Calculated properties

HSE06 + spin-orbit coupling gives BaSi2P2 [P42mc] a undoped Seebeck coefficient (a, 900 K) of -42 μV/K and a undoped Seebeck coefficient (c, 900 K) of 446 μV/K.
r2SCAN+rVV10 with HSE06 band edges predicts that tetragonal PZT 50/50 (110) [perovskite (100)] on cubic magnesium aluminate (100) has a valence offset (film less substrate) of 0.81 eV.